ZnGa2Te3S (P1) by r2SCAN and r2SCAN+rVV10 (remark: signs depend on the cell's orientation) → electrons' part of the Pockels coefficient (r41) 4.18 pm/V, electrons' part of the Pockels coefficient (r63) 4.24 pm/V, electrons' part of the Pockels coefficient (r52) 4.13 pm/V, electrons' part of the Pockels coefficient (r23) 0.73 pm/V, electrons' part of the Pockels coefficient (r11) 0.67 pm/V, electrons' part of the Pockels coefficient (r51) -0.39 pm/V